DFT results

Task: estimate the DFT (r2SCAN) result for triclinic InZnF4 in P1.
Answer: hole effective mass along a direction 11° from [1−10] 2.2 mₑ, hole effective mass along a direction 11° from [110] 3.3 mₑ and mh* (5° from c*) 35 mₑ